Computed values

| Formula | Space group | Functional | Remark | Result |
|---|---|---|---|---|
| LaGaGe | I4_1md, no. 109 | r2SCAN | - | volume of the conventional unit cell (Z = 4) 281.1 Å³ |
| PbGe3Si14C2 | Pm, no. 6 | PET-MAD-S 1.6 (machine-learned potential) | - | cell volume 389.5 Å³; number of formula units Z 1; volume per atom 19.47 Å³ |
| BaSrSn2Te4 | P2/m, no. 10 | PBEsol | - | unit-cell volume 282.5 Å³; number of formula units Z 1 |
| Ca3AgO4 | Pm-3m | r2SCAN | - | cell volume V (Z = 1) 106.7 Å³; volume per atom 13.34 Å³ |
| EuHP4O12 | P-1, no. 2 | r2SCAN | - | volume of the conventional unit cell 463.0 Å³; number of formula units Z 2 |
| Ca7NiGe | P-6m2, no. 187 | PBEsol | - | unit-cell volume 316.7 Å³; number of atoms in the cell 9 |
| tetragonal HfO2 | - | PW91 | - | cell volume 67.56 Å³; number of formula units Z 2 |
| zinc-blende GaSb | F-43m | PBE | - | unit cell volume 242.3 Å³; number of atoms in the cell 8; volume per atom 30.29 Å³ |
| SiSbTe3 | R-3, no. 148 | MACE-MPA-0+D3(BJ) (machine-learned potential) | - | cell volume V (hexagonal axes, Z = 6) 930.5 Å³; volume per atom 31.02 Å³ |
| Ti3In | Pm-3m, no. 221 | r²SCAN+SOC | - | conventional cell volume (4 atoms) 71.65 Å³ |
| BaSrSeTe | R3m, no. 160 | SCAN | - | cell volume V (hexagonal axes) 444.2 Å³; number of formula units Z 3 |
| rutile FeF2 | P4_2/mnm, no. 136 | PBE | - | volume of the conventional unit cell (6 atoms) 74.77 Å³ |
| Zn6PAs3 | R-3m, no. 166 | PET-OMAD-S (machine-learned potential) | - | cell volume (hexagonal axes) 581.2 Å³; number of atoms in the cell 30 |
| Y2Ta3NbGe4 | C222, no. 21 | PET-OMAD-S (machine-learned potential) | - | unit cell volume (20 atoms) 379.7 Å³ |
| BiNbSe4 | Cmmm, no. 65 | PBEsol | - | unit-cell volume 338.7 Å³; number of formula units Z 2; volume per atom 28.22 Å³ |
| Zr5Os4Cu | P4/nmm, no. 129 | r2SCAN | - | unit cell volume 350.2 Å³; number of formula units Z 2 |
| La2PtPd | R-3m, no. 166 | PET-MAD-S 1.6 (machine-learned potential) | - | cell volume (hexagonal axes) 327.1 Å³; number of atoms in the cell 12 |
| Mg4Pt2GaGe | P-6m2 | SevenNet-l3i5 (machine-learned potential) | - | cell volume (8 atoms) 144.7 Å³ |
| NbWS2Se2 | P-6m2, no. 187 | PBE+D3(BJ) | - | cell volume 115.2 Å³; number of atoms in the cell 6; volume per atom 19.19 Å³ |
| NiGaGe | Cmce, no. 64 | r2SCAN | - | conventional cell volume (24 atoms) 345.4 Å³ |
| Li2AgPb | F-43m, no. 216 | r2SCAN | - | unit cell volume 300.3 Å³; number of formula units Z 4 |
| MgHfO3 | R3m, no. 160 | PBE | - | unit-cell volume (hexagonal axes, Z = 3) 212.0 Å³ |
| MnCo2Zn3 | Cmmm, no. 65 | MACE-MPA-0 (machine-learned potential) | - | unit-cell volume 153.0 Å³; number of atoms in the cell 12 |
| MoAl2Cu3 | C2, no. 5 | HISS | - | volume of the unit cell (Z = 2) 162.0 Å³; volume per atom 13.50 Å³ |
| MnFe7N2 | I4/mmm, no. 139 | r2SCAN | not the ground state; doubtful: two programs disagree under PBEsol | unit cell volume 222.5 Å³; number of atoms in the cell 20; volume per atom 11.13 Å³ |
| DyAg2In | Fm-3m | r2SCAN | - | unit cell volume (16 atoms) 339.6 Å³ |
| hexagonal ZrRuAs | - | revTPSS | - | cell volume 145.5 Å³; number of formula units Z 3 |
| Zr3MoN4 | P-6m2, no. 187 | MACE-MPA-0 (machine-learned potential) | - | unit-cell volume (Z = 1) 94.29 Å³; volume per atom 11.79 Å³ |
| CaC2-II | - | PBE0 | - | conventional cell volume (12 atoms) 193.8 Å³ |
| CBrN | P4/nmm, no. 129 | PBEsol+D3(BJ) | - | conventional cell volume (Z = 2) 127.3 Å³; volume per atom 21.22 Å³ |
| Ba2PbTiO6 | Fm-3m, no. 225 | vdW-DF-C09 | - | unit cell volume 568.9 Å³; number of atoms in the cell 40 |
| FeAl4 | I4/m, no. 87 | r2SCAN | - | unit-cell volume (10 atoms) 137.6 Å³; volume per atom 13.76 Å³ |